DFT results

r²SCAN gives ordered Mg$_{1.5}$Zn$_{1.5}$Y$_{2}$Mn [#139] (remark: doubtful: the cell and its end members may not have kept one structure) an energy of mixing from Mg3Y2Mn and Zn3Y2Mn in the P4/mmm structure of 34.91 meV/atom.